When Rb<sub>2</sub>CoPtF<sub>6</sub> in Fm-3m is calculated with r2SCAN+U, the unit-cell volume is 613.2 Å³ and the number of formula units Z is 4. We ran r2SCAN+rVV10 on SrScSb in P4/nmm and found that its unit-cell volume (6 atoms) is 179.0 Å³ and its volume per atom is 29.83 Å³. When Hg<sub>2</sub>Mo<sub>2</sub>Ni<sub>3</sub>Ir in I4mm is calculated with PET-OMat-S (machine-learned potential), the unit-cell volume (Z = 2) is 239.3 Å³. We ran r2SCAN+rVV10+SOC on AgCuSn<sub>2</sub> in P4/mmm and found that its unit-cell volume is 78.81 Å³ and its number of formula units Z is 1. We ran EAM (force field) on L12-ordered Pt<sub>3</sub>Cu and found that its unit-cell volume is 55.66 Å³, its number of formula units Z is 1 and its volume per atom is 13.91 Å³. When MgCd<sub>4</sub>Se<sub>2</sub>Te<sub>3</sub> in R3m is calculated with PET-OMat-S (machine-learned potential), the unit-cell volume (hexagonal axes) is 999.7 Å³ and the number of formula units Z is 3. We ran EAM (force field) on AgCuAl in C2/m (remark: doubtful: it relaxed to a cell whose proportions differ from the given one's by over 8%) and found that its unit-cell volume (Z = 4) is 184.4 Å³. When InGaS3 in Cc is calculated with TPSS, the unit-cell volume is 511.7 Å³ and the number of formula units Z is 4.